First-principles data

r2SCAN gives cubic inverse Heusler Mn2RhSn a net spin magnetisation including spin-orbit coupling of 0.26 μB per formula unit.
r²SCAN+rVV10 predicts that monoclinic Bi2 P1 Se1 Sr6 in P2_1/c has a net spin magnetisation including spin-orbit coupling of 0.97 μB per formula unit.
r2SCAN predicts that tetragonal Ga1 Ir2 Li2 Si1 Ti2 in P-4m2 has a net spin magnetisation including spin-orbit coupling of 0.00 μB per formula unit.
r²SCAN+rVV10 predicts that monoclinic Br3 Fr6 I2 in C2/m has a net spin magnetisation including spin-orbit coupling of 0.94 μB per formula unit.
r2SCAN predicts that orthorhombic Ba5 Pt1 in Pmma has a net spin magnetisation including spin-orbit coupling of 0.34 μB per formula unit.
r2SCAN gives tetragonal Bi1 In2 La5 in I4/mcm a net spin magnetisation including spin-orbit coupling of 0.12 μB per formula unit.
r2SCAN predicts that SrFe4Sn6 in Fmm2 has a net spin magnetisation including spin-orbit coupling of 9.97 μB per formula unit.
r2SCAN predicts that rhombohedral Hf2 V3 W1 in R-3m has a net spin magnetisation including spin-orbit coupling of 0.16 μB per formula unit.
r2SCAN predicts that orthorhombic Bi1 C1 Sc3 in Cmmm has a net spin magnetisation including spin-orbit coupling of 0.27 μB per formula unit.
r2SCAN predicts that rhombohedral Ta2 V11 in R-3m has a net spin magnetisation including spin-orbit coupling of 0.27 μB per formula unit.
r2SCAN gives tetragonal Ge2 Sc5 Sn1 in I4/mcm a net spin magnetisation including spin-orbit coupling of 1.02 μB per formula unit.
r²SCAN+U gives tetragonal Cd1 Cr2 O8 Pa1 in I-4m2 a net spin magnetisation including spin-orbit coupling of 2.99 μB per formula unit.
r2SCAN gives monoclinic Au2 Se1 Y6 in P2_1/c a net spin magnetisation including spin-orbit coupling of 1.57 μB per formula unit.
r2SCAN predicts that monoclinic Ba4 Ir1 Sr1 in C2/c has a net spin magnetisation including spin-orbit coupling of 0.56 μB per formula unit.
r2SCAN predicts that tetragonal Ba5 Si2 Te1 in I4/mcm has a net spin magnetisation including spin-orbit coupling of 1.31 μB per formula unit.
r2SCAN predicts that La2PdSn2 in C2/m has a net spin magnetisation including spin-orbit coupling of 0.18 μB per formula unit.